formula; symmetry; theory; K0 [GPa]
Zr4SnC2Se; P-6m2; r²SCAN; 144
orthorhombic CaFe3O5; No. 63; r2SCAN+U; 170
skutterudite LaFe4As12; -; r²SCAN; 121
YAg2ScSe4; P2/m; r²SCAN; 64
orthorhombic CuSbTe; No. 31; MACE-MPA-0 (machine-learned potential); 52
tetragonal Eu4Sb2O; No. 139; r2SCAN+rVV10; 51
Sb10Se3; R-3m; r2SCAN+rVV10; 38
triclinic Ca2Cr3O8; No. 2; r2SCAN+U; 142